DFT results

zincblende GaN
functional: r2SCAN
Frohlich mass (hole): 0.92 m_e
Frohlich mass (electron): 0.18 m_e

β-InSe (space group #194)
functional: r2SCAN
Frohlich mass (hole): 0.46 m_e
Frohlich mass (electron): 0.12 m_e

Ag2AlBS4 (space group I-4)
functional: r2SCAN
Frohlich mass (hole): 1.0 m_e
Frohlich mass (electron): 0.26 m_e